compound; symmetry; method; compression modulus [GPa]
BaYAg2; P4/mmm; r²SCAN; 42
3C-BaRuO3; -; r²SCAN; 172